| Formula | Space group | Theory | Result |
|---|---|---|---|
| monoclinic Ag2InBi2 | P2_1/m | r2SCAN+rVV10 | formation energy per atom 0.07 eV atom⁻¹ |
| monoclinic VO(PO4) | C2/c | HSE06 | optical permittivity ε_opt 6.01; refraction index 2.45; linear birefringence 0.802; reflectivity below the band gap 0.177; electronic polarizability αe 11.7 Å³ per formula unit |
| orthorhombic Fr2Co3S4 | Ibam | r2SCAN+rVV10 | theoretical electronic band gap 0.70 eV |
| monoclinic SrCa3Ni2 | C2/m | r2SCAN+rVV10 | Vzz(Sr) -4.01 ×10²¹ V/m²; electric field gradient asymmetry η at the strontium nucleus 0.07; absolute value of eQV_zz/h at the strontium nucleus 29.6 MHz; highest NQR transition frequency for Sr 4.93 MHz |